Ca2NiAu3Ga4 [P-4m2, tetragonal]; PBEsol+DMFT; maximum PM-phase persistent d-shell moment 0.094 Bohr magnetons; maximum equal-time d-shell moment 0.966 Bohr magnetons; ratio of the quasiparticle effective mass to the band mass 1.090
Rh2CoSb [I4/mmm, tetragonal], (100) slab, 7.9-Å-thick slab; PBEsol+DMFT; maximum PM-phase persistent d-shell moment 1.901 Bohr magnetons; maximum equal-time d-shell moment 1.985 Bohr magnetons
nickel disulfide [P63mc, hexagonal]; PBEsol+DMFT; maximum PM-phase persistent d-shell moment 0.046 Bohr magnetons; maximum equal-time d-shell moment 1.113 Bohr magnetons; ratio of the quasiparticle effective mass to the band mass 1.108
AgCrTiS4 [I212121, orthorhombic], titanium-site tantalum (Ta(Ti)), 1-in-4 replacement; PBEsol+DMFT; maximum PM-phase persistent d-shell moment 3.163 Bohr magnetons; maximum equal-time d-shell moment 3.373 Bohr magnetons
TiCo2As2 [P-3m1, trigonal], uniaxial [1-100] strain of +0.5%; PBEsol+DMFT; maximum PM-phase persistent d-shell moment 0.171 Bohr magnetons; maximum equal-time d-shell moment 1.619 Bohr magnetons; ratio of the quasiparticle effective mass to the band mass 1.339
ZrTiClF5 [I4mm]; PBEsol+DMFT (remark: not the ground state); maximum PM-phase persistent d-shell moment 1.949 Bohr magnetons; maximum equal-time d-shell moment 2.028 Bohr magnetons
RuRhCo4 [C2/m, monoclinic]; PBEsol+DMFT; maximum PM-phase persistent d-shell moment 1.285 Bohr magnetons; maximum equal-time d-shell moment 1.816 Bohr magnetons; ratio of the quasiparticle effective mass to the band mass 2.813
MoPt5 [P-62m, hexagonal], (10-10) slab, 4.1-Å-thick slab; PBEsol+DMFT; maximum PM-phase persistent d-shell moment 0.470 Bohr magnetons; maximum equal-time d-shell moment 1.893 Bohr magnetons; ratio of the quasiparticle effective mass to the band mass 1.096
MnFe5Ni2 [P4/mmm]; PBEsol+DMFT; maximum PM-phase persistent d-shell moment 2.759 Bohr magnetons; maximum equal-time d-shell moment 3.188 Bohr magnetons
nickel [Fm-3m, cubic]; PBEsol+DMFT; maximum PM-phase persistent d-shell moment 0.317 Bohr magnetons; maximum equal-time d-shell moment 1.039 Bohr magnetons; ratio of the quasiparticle effective mass to the band mass 2.246
rhombohedral bismuth ferrite [R3c, rhombohedral], iron-site sodium (Na(Fe)), 1-in-8 replacement; PBEsol+DMFT; maximum PM-phase persistent d-shell moment 4.684 Bohr magnetons; maximum equal-time d-shell moment 4.713 Bohr magnetons
YMnFeGe2 [I-4m2, tetragonal], (100) slab, 3.9-Å-thick slab; PBEsol+DMFT; maximum PM-phase persistent d-shell moment 3.523 Bohr magnetons; maximum equal-time d-shell moment 3.670 Bohr magnetons